intermetallic TiAuIn (F-43m, #216) by LDA → bulk modulus 132 GPa